Simulation summary

Calculations on lanthanum samarium chromium oxide (LaSmCr2O8) (I-4m2) with r²SCAN+U yield a NN Cr–O separation of 1.70 Å, a NN Sm–O separation of 2.41 Å and a NN La–O separation of 2.44 Å.

Calculations on ytterbium tantalum fluoride (YbTaF7) (P2_1/m) with r2SCAN meta-GGA yield a NN Ta–F separation of 1.93 Å and a NN Yb–F separation of 2.32 Å.

Calculations on Rb2UBr2Cl4 (C2/m) with r²SCAN+U yield a NN U–Cl separation of 2.62 Å, a NN U–Br separation of 2.81 Å and a NN Rb–Cl separation of 3.44 Å.

With r²SCAN+rVV10, we obtain for Na4CP2O7·2H2O (P-4) a NN H–O separation of 0.97 Å, a NN C–O separation of 1.23 Å, a NN P–O separation of 1.51 Å and a NN Na–O separation of 2.28 Å.